DFT results

rhombohedral Sn4P3 (space group R-3m, #166) by rev-vdW-DF2 => unit cell volume (hexagonal axes, 21 atoms) 494.6 Å³
hexagonal Pd2ZrAl (space group P63/mmc, #194) by r²SCAN => unit cell volume 271.2 Å³, number of atoms in the cell 16
monoclinic Zr3Pd2Si4 (space group C2/m, #12) by r²SCAN => unit-cell volume 299.7 Å³, number of atoms in the cell 18, volume per atom 16.65 Å³
kappa-Fe3AlC (space group Pm-3m) by PBEsol => unit cell volume (5 atoms) 51.17 Å³, volume per atom 10.23 Å³
trigonal La2Pd12P7 (space group P-3, #147) by r²SCAN => volume of the unit cell (21 atoms) 337.5 Å³
orthorhombic BaSrMg5Hg5 (space group Pmmm, #47) by PBEsol => volume of the unit cell 303.3 Å³, number of formula units Z 1
monoclinic Ba2La2Cu2Se3S3 (space group Pm, #6) by HSE06 => unit cell volume 334.6 Å³, number of formula units Z 1
Al2CS (space group P-3m1) by r²SCAN => unit cell volume 127.0 Å³, number of atoms in the cell 8, volume per atom 15.88 Å³
Al9PtNi2 (space group P4/mmm) by PBEsol => volume of the conventional unit cell (12 atoms) 170.5 Å³
SiIn (space group I-4m2) by LDA => volume of the unit cell (Z = 2) 81.08 Å³
hexagonal Sr3Fe2WO9 (space group P63/mmc, #194) by PBE+U => volume of the conventional unit cell (Z = 2) 393.3 Å³
rock-salt SrTe by PBEsol => conventional cell volume 288.3 Å³, number of formula units Z 4, volume per atom 36.04 Å³
rhombohedral Sn2TiTe6 (space group R-3, #148) by r²SCAN+rVV10 => unit cell volume (hexagonal axes, Z = 3) 825.0 Å³
triclinic AsP7 (space group P1, #1) by HSE06 => volume of the conventional unit cell 157.4 Å³, number of atoms in the cell 8
fluorite-type SiO2 (space group Fm-3m, #225) by non-SCC DFTB (tight binding) => volume of the unit cell 89.60 Å³, number of formula units Z 4, volume per atom 7.467 Å³
monoclinic Cd5PbS6 (space group C2/m, #12) by PBEsol => volume of the unit cell (24 atoms) 493.8 Å³
monoclinic Hg2PaBr4 (space group C2/m, #12) by r²SCAN+rVV10 => volume of the unit cell 491.1 Å³, number of formula units Z 2
tetragonal PoGa2S4 (space group I4/m, #87) by r²SCAN+rVV10 => unit-cell volume 332.5 Å³, number of atoms in the cell 14
trigonal YSc3Ga2N6 (space group P3m1, #156) by r²SCAN => volume of the unit cell (12 atoms) 134.9 Å³
trigonal Cu2Al3 (space group P-3m1, #164) by PBEsol => cell volume (Z = 1) 72.43 Å³
Li2GeO3 (space group Imm2) by r²SCAN => unit cell volume (12 atoms) 125.2 Å³, volume per atom 10.43 Å³
YF3 (space group Fm-3m) by WC => unit cell volume 167.2 Å³, number of atoms in the cell 16
SrPd4Ag (space group F-43m) by HISS => unit cell volume (24 atoms) 448.8 Å³
trigonal InGaN2 (space group P3m1, #156) by PET-MAD-S 1.6+D3(BJ) (machine-learned potential) => unit-cell volume 53.27 Å³, number of formula units Z 1, volume per atom 13.32 Å³